{"formula": "K5As3O10", "sg": "P212121", "xc": "DFT (r2SCAN)", "unit cell volume [Å³]": 1221, "number of formula units Z": 4, "volume per atom [Å³]": 16.96}
{"formula": "CoPt2NiSi4", "sg": "Pm", "xc": "PET-OMat-S (machine-learned potential)", "unit cell volume [Å³]": 108.5, "number of formula units Z": 1, "volume per atom [Å³]": 13.56}
{"formula": "Y2CoRu3P4", "sg": "C222", "xc": "hybrid DFT (HSE06)", "cell volume V [Å³]": 296.8, "number of atoms in the cell": 20, "volume per atom [Å³]": 14.84}
{"formula": "rock salt yttrium bismuthide", "sg": "Fm-3m", "xc": "DFT (PBE)", "unit cell volume (8 atoms) [Å³]": 253.8}
{"formula": "vanadyl arsenate", "sg": "P4/n", "xc": "r2SCAN+U", "unit-cell volume [Å³]": 172.2, "number of formula units Z": 2, "volume per atom [Å³]": 12.30}
{"formula": "Ag4Se", "sg": "P21/c", "xc": "r2SCAN+rVV10", "unit cell volume [Å³]": 1478, "number of formula units Z": 16, "volume per atom [Å³]": 18.48}
{"formula": "Be2CdZn2S5", "sg": "R3m", "xc": "SevenNet-l3i5 (machine-learned potential)", "cell volume (hexagonal axes) [Å³]": 566.4, "number of formula units Z": 3}
{"formula": "ordered ScMn2Si0.5Ge0.5C", "sg": "Amm2", "xc": "PET-OMat-S (machine-learned potential)", "cell volume (20 atoms) [Å³]": 260.0}
{"formula": "La2Zr2O5Te2", "sg": "I4/mmm", "xc": "DFT (PBEsol)", "volume of the conventional unit cell (22 atoms) [Å³]": 437.1}
{"formula": "Mg3Ni5O8", "sg": "R-3m", "xc": "r2SCAN+U", "unit cell volume (hexagonal axes) [Å³]": 443.0, "number of atoms in the cell": 48}
{"formula": "Y3Sb2Se", "sg": "P-3m1", "xc": "TM", "unit cell volume (Z = 1) [Å³]": 162.9}
{"formula": "Rb2CuCl3", "sg": "I4/mmm", "xc": "hybrid DFT (HSE06)", "conventional cell volume (Z = 2) [Å³]": 379.3}
{"formula": "NiCuAl", "sg": "P3m1", "xc": "EAM (force field)", "remark": "doubtful: it relaxed to a cell whose proportions differ from the given one's by over 8%", "unit cell volume [Å³]": 39.30, "number of formula units Z": 1}
{"formula": "TiAu3", "sg": "Pm-3m", "xc": "r2SCAN+rVV10", "cell volume V [Å³]": 69.43, "number of formula units Z": 1}
{"formula": "Sb4PI", "sg": "P4mm", "xc": "rev-vdW-DF2", "unit cell volume (6 atoms) [Å³]": 180.7}
{"formula": "lead iodide", "sg": "Pnma", "xc": "r2SCAN+rVV10", "unit cell volume (12 atoms) [Å³]": 463.6}